DFT results

GGA-PBEsol run on orthorhombic Pd4Sn in Cmmm, no. 65 finished: lowest optical phonon at the zone centre (negative if imaginary) = 113.4 cm⁻¹
GGA-PBEsol run on monoclinic KAgZn3O4 in Cm, no. 8 finished: lowest optical phonon at the zone centre (negative if imaginary) = -73.38 cm⁻¹